Simulation summary

Pmc21 ScAlN2(010) [wurtzite (10-10)] on F-43m BP(100) | r2SCAN+rVV10 | smallest cross-interface atomic separation 1.44 angstrom | dipole potential step across the interface -4.00 eV
Ia-3 La2O3(110) on P-43m Cu3TaS4(110) | r2SCAN+rVV10 | smallest cross-interface atomic separation 1.87 angstrom